r2SCAN+D3(BJ) gives hexagonal BI3 [P63/m] a lowest Γ-point phonon frequency excluding acoustic modes (imaginary reported as negative) of 26.81 1/cm.
r2SCAN+rVV10 with HSE06 band edges predicts that HoTl(111)/Ag2GeO3(010) (remark: this method failed a lab check: a barrier's change between two metals on one substrate; 4f levels left out) has a ΦBn of -0.32 eV and a ΦBp of 1.56 eV.
GGA-PBEsol gives orthorhombic As2MgSr2 [Cmc21] a V/N of 28.0 Å³ per atom.
r2SCAN+U gives triclinic MoO6SrV [P1] (at a temperature of 600 K) a median speed of heat-carrying phonons along the lowest-κ direction of 1.9 km/s and a median lifetime of heat-carrying phonons along the direction of lowest thermal conductivity of 3.1 ps.
r²SCAN gives tetragonal InTa3 [P4/mmm] an avg. Im ε_inter for λ from 800 to 2500 nm of 29.
HSE gives monoclinic O8Pb5Sn [P2/m] (remark: relaxed again into space group Cccm) a HSE06 main Raman peak position in the region above 50 cm⁻¹ of 125 1/cm, a Raman scattering efficiency of the strongest peak above 50 cm⁻¹ (HSE06) of 440.3 10⁻⁹ per cm and steradian, a total Raman dS/dΩ (HSE06, non-LO modes with ω > 50 cm⁻¹) of 1223.2 10⁻⁹ per cm and steradian, an area of the dominant Raman line normalised to that of the whole spectrum, from the HSE06 hybrid functional of 36 % and a frequency of the highest optical mode at Γ calculated with the HSE06 hybrid functional, neglecting LO–TO splitting of 620 1/cm.
r²SCAN gives a rhombohedral GaLi2Mg(01-15) slab [R-3m] a surface energy per unit area of 0.67 J/m2.
r²SCAN gives tetragonal Hf3Ru4Zn [P4/mmm] a Fermi-level density of states of 0.41 per eV per atom.
HSE gives CuAl3P2S2 [P-4m2] (on the lattice of CuAl3P2Se2) a mean nearest-neighbour distance of 2.380 angstrom and an average distance from the S site to its 4 nearest neighbors of 2.388 angstrom.
r²SCAN predicts that Ca2MgSc2HfO8 [P21/c] has a shear elastic modulus of 90 GPa and an elastic modulus (E) of 226 GPa.
r2SCAN+rVV10, with independent particles gives hexagonal AgB2Os3 [P-6m2] a k (film, λ = 193 nm) of 1.97, a film RI at 193 nm of 1.90 and a thickness needed to block 193 nm light to OD 3 of 54 nm.
r2SCAN+U predicts that orthorhombic CrO4P [Pnma] has a me* (DOS) of 6.8 mₑ, a CB effective density of states at room temperature of 4.5e+20 cm⁻³, an E(next same-spin CB) − E(lowest CB) of 0.00 eV, an energy of the opposite-spin conduction band minimum above the CBM of 1.23 eV, a mh of 3.4 mₑ and a hole DOS mass mdh of 4.7 mₑ.
r2SCAN with HSE06 band edges gives a Mo_V center in brannerite-type MgO6V2 (at the chemical potential limit most favorable to the defect) an E_form at the VBM (q = -1) of 5.49 eV.
r2SCAN with HSE06 band edges gives F on O's site in fergusonite YNbO4 [C2/c] (site 8f at 0.16 0.29 0.66, in the growth that favours it most) (remark: further charges may be stable) an E_form at the VBM (q = +1) of -3.11 eV, an E_form at the VBM (q = 0) of 0.96 eV and an E_form at the VBM (q = -1) of 5.54 eV.
r2SCAN+rVV10 predicts that amorphous Ge23Te48Se29 (remark: a learned potential made the glass) has a mass density (ρ) of 4.97 g/cm³.
r²SCAN gives KSrOsO4 [I4mm] a hull distance of 12 meV per atom, a cohesive energy of 5.11 eV atom⁻¹, a calculated density of 6.50 g/cm³ and a ΔHf (incl. SOC) of -1.948 eV atom⁻¹.
r²SCAN predicts that rhombohedral Au4CaMgY2 [R-3m] has a reflectivity for light of wavelength 450 nm of 44 %, a reflectivity for light of wavelength 550 nm of 42 %, a reflectivity for light of wavelength 633 nm of 66 % and a reflectivity for light of wavelength 650 nm of 69 %.
HSE gives a Cu_Al center in a-Al2SiO5 (remark: this method missed its lab check; a learned potential made the glass; HSE06 spreads holes too much in silica; only 3 of 6 sites gave a value) a σ of the vertical level E − EV over sites, q = -1 → 0 of 0.21 eV.
r²SCAN gives Rh5Ge [C2/m] (at 3 GPa) a DOS within ~0.2 eV of EF of 1.098 states/eV per atom.
r2SCAN+U+rVV10 gives monoclinic CrF6Y [C2/m] a net spin moment of 0.38 μ_B/atom.
r²SCAN gives HfZrCu6 [R-3] an imaginary part of the interband dielectric function at 3 eV of 16 and an imaginary part of the interband dielectric function at 5 eV of 10.
CHGNet 0.3.0 (machine-learned potential) predicts that rhombohedral AgCO3 [R-3c] ((0001)-plane biaxial strain: +3%, cell clamped out of plane) has a ΔE vs. the undeformed cell of 8.746 meV per atom and an average in-plane stress (σxx + σyy)/2 (tensile > 0) of 3.677 GPa.
r²SCAN gives amorphous silicon aluminum oxide (Si0.89Al0.11O1.945) (remark: a learned potential made the glass) a form. energy of -2.918 eV atom⁻¹.
optB86b-vdW predicts that BiNi2Te2 [P63/mmc] has a net spin moment of 0.00 μ_B/atom.
r2SCAN+U predicts that monoclinic MgMo3O6 [Pc] (remark: not an altermagnet) has a maximum spin polarization of the current over all directions of 0.00 %, a maximum altermagnetic spin splitting of 0.00 eV and an average altermagnetic (AM) splitting of opposite-spin bands of 0.000 eV.
r²SCAN predicts that PrOs4P12 [Im-3] has a shear elastic modulus of 121 GPa, an elastic modulus (E) of 298 GPa, a transverse contraction ratio of 0.23, a calculated density of 7.94 g/cm³, a bulk modulus of 187 GPa and a universal anisotropy index A^U of 0.00.
PBE0 gives B6P [R-3m] (on the r2SCAN structure) a computed direct band gap of 4.20 eV.
r2SCAN with spin–orbit coupling gives electrons in BaBPO5 [P3221] a (PF/τ)_max (300 K) of 2.9 ×10¹⁰ W/(m K² s), a (PF/τ)_max (600 K) of 7.9 ×10¹⁰ W/(m K² s) and a (PF/τ)_max (900 K) of 13 ×10¹⁰ W/(m K² s).
r²SCAN gives olivine-type GeMg2Se4 a hull distance of 0.0 meV per atom, a cohesive energy of 3.48 eV atom⁻¹ and a calculated density of 4.32 g/cm³.
r²SCAN predicts that the Sn–Ti antisite pair in triclinic O10Sn4Ti [P-1] (charge: 0) has an antisite pair formation energy (nearby sites) of -0.14 eV.
r2SCAN with spin–orbit coupling gives BaYAuTeSe2 [Cmcm] (remark: The undoped crystal's own electrons and holes change the coefficient by 10 μV/K or more up to 10¹⁸ per cm³ at 900 K, and the second set's often at heavier doping and lower temperature too. Those values hang on the gap, and on giving electrons and holes the same relaxation time. r2SCAN usually makes a gap too narrow. HSE06 gives these bands a gap of 1.43 eV) an undoped Seebeck coefficient at 600 K of 172 μV K⁻¹ and an undoped Seebeck coefficient at 900 K of 78 μV K⁻¹.
r²SCAN gives Ti(CO3)2 [P21/c] a C46 of 5.1 GPa.